Simulation summary

- tetragonal AlMn3 (space group #139): optB86b-vdW cell volume V (Z = 2) 96.78 Å³, volume per atom 12.10 Å³
- orthorhombic InMgRbTe2 (space group #67): PET-MAD-S 1.6 (machine-learned potential) cell volume V 842.3 Å³, number of atoms in the cell 20
- tetragonal CdNd5Te4 (space group #87): r2SCAN+rVV10 cell volume V 631.4 Å³, number of formula units Z 2
- tetragonal Pd7Ta (space group #139): DFT-PBEsol cell volume V 236.2 Å³, number of atoms in the cell 16
- monoclinic ScYCa4Se6 (space group #12): DFT (LDA) cell volume V (24 atoms) 549.7 Å³, volume per atom 22.91 Å³
- orthorhombic Sn2MgY3 (space group #71): DFT (r2SCAN) cell volume V (12 atoms) 332.2 Å³
- w-indium nitride: DFT-PBE cell volume V (4 atoms) 64.37 Å³, volume per atom 16.09 Å³
- tetragonal Ag4Sr2SbAs3 (space group #115): DFT (r2SCAN) cell volume V (10 atoms) 232.0 Å³